DFT results

Task: estimate the GGA-PBEsol result for Ru4SiGe (Pmn2_1).
Answer: volume of the unit cell 158.7 Å³ and number of formula units Z 2

Task: estimate the GGA-PBEsol result for BaSrPb2O6 (P4/mmm).
Answer: volume of the unit cell 154.4 Å³, number of formula units Z 1 and volume per atom 15.44 Å³